Computed values

compound  symmetry  method  result
Pb3Bi2Se6  R-3m, no. 166  r2SCAN+rVV10  Se 4p electron count per atom (filled states) 4.6; selenium 4p band centre (filled states only, valence band top at zero) -2.41 eV
Pd8SnBi2  Immm, no. 71  r2SCAN meta-GGA  Bi 6s electron count per atom (filled states) 1.7; centroid of the occupied Bi 6s PDOS (EF = 0) -11.41 eV; Bi 6p electron count per atom (filled states) 3.1; centroid of the occupied Bi 6p PDOS (EF = 0) -3.97 eV
C16H11F3O  P-1  r2SCAN+rVV10  C 2p electron count per atom (filled states) 2.7; carbon 2p band centre (filled states only, valence band top at zero) -4.88 eV; H 1s electron count per atom (filled states) 0.7; hydrogen 1s band centre (filled states only, valence band top at zero) -5.51 eV; O 2p electron count per atom (filled states) 4.6; oxygen 2p band centre (filled states only, valence band top at zero) -2.90 eV
Pb5AuCl12  C2/m, no. 12  r2SCAN+rVV10  Pb 6s electron count per atom (filled states) 2.0; lead 6s band centre (filled states only, valence band top at zero) -6.89 eV; Pb 6p electron count per atom (filled states) 1.2; Au 5d electron count per atom (filled states) 9.3; gold 5d band centre (filled states only, valence band top at zero) -3.28 eV; Cl 3p electron count per atom (filled states) 5.4
Co2NiZn  P4mm, no. 99  r2SCAN meta-GGA  Co 3d electron count per atom (filled states) 7.8; centroid of the occupied Co 3d PDOS (EF = 0) -2.81 eV; Ni 3d electron count per atom (filled states) 8.9; centroid of the occupied Ni 3d PDOS (EF = 0) -2.13 eV; Zn 3d electron count per atom (filled states) 10; centroid of the occupied Zn 3d PDOS (EF = 0) -7.63 eV
Th4AmO10  I4/mmm, no. 139  r2SCAN meta-GGA  Th 6d electron count per atom (filled states) 1.3; centroid of the occupied Th 6d PDOS (EF = 0) -3.49 eV; Th 5f electron count per atom (filled states) 0.6; centroid of the occupied Th 5f PDOS (EF = 0) -2.18 eV; Am 6d electron count per atom (filled states) 1.2; centroid of the occupied Am 6d PDOS (EF = 0) -3.50 eV
C14H14BrNO  P-1, no. 2  r2SCAN+rVV10  N 2p electron count per atom (filled states) 2.8; nitrogen 2p band centre (filled states only, valence band top at zero) -7.18 eV; Br 4p electron count per atom (filled states) 5.7; bromine 4p band centre (filled states only, valence band top at zero) -0.59 eV
Pt6InSn  P4/mmm  r2SCAN meta-GGA  Sn 5s electron count per atom (filled states) 1.4; centroid of the occupied Sn 5s PDOS (EF = 0) -7.87 eV; Sn 5p electron count per atom (filled states) 2.5; centroid of the occupied Sn 5p PDOS (EF = 0) -5.20 eV